## ordered ZnIn3.75Ga0.25ON4 in P1
r2SCAN+rVV10 results
conventional cell volume: 579.6 Å³
number of atoms in the cell: 40

## Fe4Na3O8 in P-1
r2SCAN+U+rVV10 results
unit cell volume: 333.9 Å³
number of formula units Z: 2

## RuCu3Sc4 in Im-3m
PET-OMAD-S (machine-learned potential) results
cell volume (Z = 2): 261.1 Å³
volume per atom: 16.32 Å³

## LaCd4Ba in F-43m
PBEsol results
conventional cell volume: 637.8 Å³
number of formula units Z: 4
volume per atom: 26.58 Å³

## MoZrN2 in P-6m2
PET-OMat-S (machine-learned potential) results
unit cell volume (4 atoms): 43.78 Å³

## K2NiF4-type rubidium tetrafluorozincate
r2SCAN results
volume of the conventional unit cell (14 atoms): 233.5 Å³

## Sn2Pb2S3Te in Amm2
LDA results
volume of the unit cell: 403.1 Å³
number of formula units Z: 2

## Hf2CaO2N2 in R-3m
rev-vdW-DF2 results
unit cell volume (hexagonal axes, Z = 3): 300.7 Å³